With r²SCAN+rVV10, we obtain for WTe2 on Mo0.5W0.5Te2 an interlayer binding energy per unit area of 17.21 meV/Å², a d_interlayer of 3.907 angstrom and an interlayer dipole step of -0.035 eV.
Calculations on L21 TiCo2Si with r²SCAN+DMFT at 600 K with a fixed double counting, paramagnetic, with an assumed rate for phonons (remark: with mostly assumed scattering) yield a dc resistivity ρ at T = 600 K (DMFT) of 104 uOhm cm.
Calculations on ordered Sn0.5Ge0.5O (space group P4/nmm, #129) (+2% [100] uniaxial strain) with rVV10 yield a V/N of 16.8 Å^3/atom.
Calculations on C4F6 (space group R-3m) with TASK (remark: doubtful) yield an electron effective mass m* of 9.33 m_0.
Calculations on SnAuBaGe2 (space group I4mm, #107) with r²SCAN yield an occupation n_5p per Sn atom of 2.9, an occupied Sn 5p band centre relative to EF of -3.36 eV, an occupation n_4s per Ge atom of 1.7, an occupied Ge 4s band centre relative to EF of -8.27 eV, an occupation n_4p per Ge atom of 3.0 and an occupied Ge 4p band centre relative to EF of -3.14 eV.
With r²SCAN, we obtain for Rh3MgSr3 (space group Cmcm, #63) (remark: metallic, and in good metals electrons carry most of the heat) a bulk-to-shear modulus ratio of 2.18, a longitudinal acoustic velocity of 3.87 km s⁻¹, a transverse sound velocity of 2.06 km s⁻¹, a mean sound velocity vm of 2.31 km s⁻¹, a Debye temperature of 236 K and a glass limit of κ_lat of 0.53 W m-1 K-1.
Calculations on Al17O21N3 (space group P1, #1) with r²SCAN (remark: signs depend on the cell's orientation) yield a SHG tensor component d22 of 0.13 pm/V, a SHG tensor component d13 of 0.10 pm/V, a SHG tensor component d12 of -0.07 pm/V, a SHG tensor component d31 of 0.04 pm/V, a SHG tensor component d32 of 0.03 pm/V and a SHG tensor component d11 of 0.03 pm/V.
Calculations on InAsS3 (space group Cmc21, #36) with r²SCAN+rVV10 and r²SCAN yield a mean polar LO phonon energy of 29 meV.
With HSE06, we obtain for VCe3O6 (space group R-3, #148) a maximum absolute local magnetic moment on V (atomic-sphere integration) of 1.62 μ_B and a maximum absolute local magnetic moment on Ce (atomic-sphere integration) of 0.93 μ_B.
Calculations on Al3TiZr2 (space group P63/mmc, #194) with r²SCAN yield a D(EF) of 0.80 per eV per atom.
Calculations on Sr2SnF8 (space group C2/m) with r²SCAN (remark: has imaginary modes) yield a lowest phonon frequency ω_min (imaginary shown as negative) of -32 cm^-1, a max. phonon frequency of 657 cm^-1 and a maximum ωLO(Γ) of 657 cm^-1.
With r²SCAN+rVV10, we obtain for Tl3In2O10H5 (space group Pnma, #62) a theoretical density of 7.54 g/cc, an energy above the convex hull of competing phases of 15 meV/atom and an E_coh per atom of 3.83 eV per atom.